Simulation summary

## cubic CaHfPb₂O₆ in F-43m
GGA-PBEsol results
median optical transition energy: 6.007 eV

## InGa2AlSb4 in Aem2
GGA-PBEsol results
median optical transition energy: 2.888 eV
energy per atom referenced to the I-4 atomic arrangement: 1.979 meV per atom

## rhombohedral PtN₂O₂ in R-3m, +2.4% axial strain in the [1-100] direction
revTPSS results
median optical transition energy: 4.901 eV

## Ba2Pb4TiO8 in I4/mmm
HSE06+BSE results
median optical transition energy: 4.071 eV

## Mg2PN3 in Cmc21
HSE06 hybrid DFT results
median optical transition energy: 10.81 eV

## monoclinic InTaO₄ in C2/m
GGA-PBEsol results
median optical transition energy: 7.353 eV

## tetragonal Mg₂SnSiN₄ in I-42m, +0.5% axial strain in the [001] direction
GGA-PBEsol results
median optical transition energy: 6.758 eV
E_strained − E_unstrained: 0.139 meV per atom
uniaxial stress (+ tensile, − compressive): 0.828 GPa

## triclinic BaSc₂Te₄O₁₂ in P-1, -2.4% axial strain in the [100] direction
mBEEF results
median optical transition energy: 7.759 eV

## Li2AgF3 in P-3m1
r2SCAN meta-GGA results
median optical transition energy: 9.966 eV

## orthorhombic Sc₃InCr₂O₁₂ in Amm2
GGA-PBEsol results
median optical transition energy: 5.479 eV
energy relative to the composition-weighted average of In₂CrO₆ and Sc₂CrO₆ in their I-42m forms: 10.03 meV per atom

## Ba2TiGeO6 in P4/mmm, on the lattice of Ba2ZrGeO6
GGA-PBEsol results
median optical transition energy: 6.454 eV

## 8H-SiC in P63mc
r2SCAN meta-GGA results
median optical transition energy: 8.008 eV

## tetragonal MgCd₂Zn₂O₅ in I-4m2, +1.6% (001) biaxial strain, out-of-plane dimension fixed
GGA-PBEsol results
median optical transition energy: 3.776 eV
E_strained − E_unstrained: 4.846 meV per atom
average of the two in-plane principal stresses (tension taken as positive): 3.756 GPa